Calculated properties

Formula; Symmetry; Method; Result
Y2Rh4PtB4; Fmmm; r2SCAN; "shear modulus 87.3 GPa; Young's modulus 228 GPa; Poisson ratio 0.31; density 9.14 g/cm³; hydrostatic bulk modulus 196 GPa; universal anisotropy index 0.42"
Ca2CeHfP4; P2/m; r2SCAN; "energy above hull 20 meV/atom; cohesive energy 4.98 eV/atom; density 4.76 g/cm³; formation energy with spin-orbit coupling -1.473 eV/atom"